Simulation summary

DFT (r2SCAN) predicts that cubic ordered Hf₀.₇₅Ti₀.₂₅N (Pm-3m, #221) has a reflectance (450 nm) of 75 %, a reflectance (550 nm) of 91 %, a reflectance (633 nm) of 91 % and a reflectance (650 nm) of 91 %.
DFT (r2SCAN) gives Pd3Pt2In4 (C2/m) a reflectance (450 nm) of 44 %, a reflectance (550 nm) of 47 %, a reflectance (633 nm) of 56 % and a reflectance (650 nm) of 59 %.